DFT results

formula  space group  system  method  result
FrBiMnCl6  P312, no. 149  -  r2SCAN+U+rVV10  magnetisation 0.18 T
ordered Hf0.5Ti0.5Cr2  F-43m, no. 216  1/1 SL  hybrid DFT (HSE06)  bulk modulus 221 GPa